Ni₇Ge₃ in No. 12 by r2SCAN meta-GGA → C11 284 GPa, C12 189 GPa, C13 137 GPa, C22 230 GPa, C23 143 GPa, C33 294 GPa